With r²SCAN+U, we obtain for Li2MgIn2VO6 [C2/m] a conventional cell volume (Z = 2) of 251.0 Å³. With r2SCAN meta-GGA, we obtain for La2PtIn3 [P63/mmc] a conventional cell volume (12 atoms) of 296.2 Å³. Calculations on InAlN2 [P3m1] with vdW-DF-cx yield a unit-cell volume of 51.94 Å³ and a number of formula units Z of 1. Calculations on Ge3N4 [I-42m] with r2SCAN meta-GGA yield a unit cell volume (Z = 2) of 167.3 Å³. Calculations on ordered ZnS0.8Te0.2 [I-4m2] with DFT (PBEsol) yield a unit-cell volume (20 atoms) of 416.2 Å³. With r2SCAN meta-GGA, we obtain for clinopyroxene ZnSiO3 [C2/c] a volume of the conventional unit cell of 443.6 Å³ and a number of formula units Z of 8. With DFT (PBE), we obtain for 2H-ZnS a cell volume V of 80.98 Å³ and a number of atoms in the cell of 4. With r2SCAN meta-GGA, we obtain for Fe14AlGe [Cmmm] a cell volume (32 atoms) of 382.1 Å³ and a volume per atom of 11.94 Å³.